Simulation summary

crystal  symmetry  theory  ⟨ε2^inter⟩ (800–2500 nm)
La4SbTe3  I4/mmm  r2SCAN+rVV10  1.6